Calculated properties

[PET-OMAD-S+D3(BJ) (machine-learned potential)] Mo2WSi6 in C222: unit cell volume = 230.9 Å³, number of formula units Z = 2
[HSE06] SrIn2SnO6 in R-3: unit cell volume (hexagonal axes) = 467.3 Å³, number of formula units Z = 3, volume per atom = 15.58 Å³